DFT results

1. beta-Ga2O3 (C2/m), Al on Ga's site next to Li on Ga's site: hybrid DFT (HSE06) E_b (Fermi level at the host's own trapped hole's level, positive if bound) 0.06 eV, E_b (Fermi level in the middle of the gap, positive if bound) 0.03 eV, E_b (Fermi level at the conduction band minimum, positive if bound) 0.03 eV, E_b (neutral defects, positive if bound) -0.01 eV
2. monoclinic HfO2 (P2_1/c), nearest-neighbor N_i–Ti_Hf pair: DFT (r2SCAN) (remark: Ti_Hf–N_i(-3) can rearrange into a lower defect; Ti_Hf–N_i can rearrange into a lower defect; N_i(-3) can rearrange into a lower defect; the host may rearrange around N_i(-3); N_i can rearrange into a lower defect) E_b (Ti_Hf^{0} + N_i^{3-} ⇌ (Ti_Hf–N_i)^{3-}, positive if bound) 0.66 eV
3. monoclinic ZrO2, nearest-neighbor Y_Zr–Ti_Zr pair: hybrid DFT (HSE06) E_b (Fermi level in the middle of the gap, positive if bound) 0.19 eV, E_b (Fermi level at the conduction band minimum, positive if bound) -0.21 eV, E_b (neutral defects, positive if bound) 0.43 eV
4. HfZrO4 (Pc), F on O's site next to La on Hf's site, an ordered alloy: PBE0 (remark: the host may rearrange around F_O–La_Hf(+2); the host may rearrange around La_Hf(+1)) E_b (F_O^{1+} + La_Hf^{1+} ⇌ (F_O–La_Hf)^{2+}, positive if bound) 0.09 eV